* MgSbAs [I212121]: HSE unit cell volume (12 atoms) 326.1 Å³
* SrAu2Al [Pnma]: r²SCAN cell volume (16 atoms) 356.3 Å³
* NaSn2As2 [R-3m]: r²SCAN cell volume (hexagonal axes) 388.9 Å³, number of atoms in the cell 15, volume per atom 25.93 Å³
* ReMo3S8 [Imm2]: r2SCAN+D3(BJ) cell volume 428.0 Å³, number of formula units Z 2